Simulation summary

Crystal	Symmetry	Method	Conventional cell volume [Å³]	Number of atoms in the cell
Cr2Si	#63	r2SCAN	1216	96